DFT results

r2SCAN+rVV10 run on HgNbSe₃ (P2₁) finished: cell volume V = 522.4 Å³, number of formula units Z = 4
PBEsol run on cubic perovskite BaNbO3 (Pm-3m) finished: cell volume V (5 atoms) = 67.86 Å³, volume per atom = 13.57 Å³